Calculated properties

compound & space group & system & method & result \\
\hline
rhombohedral GaRu$_{3}$Y$_{2}$ & R-3m & - & DFT-r2SCAN & number of electrons in occupied 4p states per Ga atom 2.3; Ga 4p-band center vs. E$_{F}$ (occupied states) -3.08 eV \\
1T-GeI$_{2}$ & - & carriers: electrons & PBEsol, with the gap widened to HSE06's & ion-clamped dielectric constant (E$_{g}$ increased to the HSE06 value) 7.5; static dielectric constant with the band gap corrected to the HSE06 value 28.3 \\
NbVO4 & Cmm2 & - & r2SCAN+U & number of electrons in occupied 4d states per Nb atom 2.5; occupied Nb 4d band center relative to the valence band maximum -5.70 eV; number of electrons in occupied 3d states per V atom 3.0; occupied V 3d band center relative to the valence band maximum -2.40 eV; number of electrons in occupied 2p states per O atom 4.9; occupied O 2p band center relative to the valence band maximum -4.36 eV \\
CaRh3Si2 & P6/mmm & - & DFT-r2SCAN & average partial charge on calcium by Bader partitioning 1.45 e; average partial charge on rhodium by Bader partitioning -0.92 e; average partial charge on silicon by Bader partitioning 0.66 e \\